Computed values

r2SCAN meta-GGA run on CaYGaGe (Amm2) finished: C44 = 39.1 GPa, C55 = 43.0 GPa, C66 = 62.9 GPa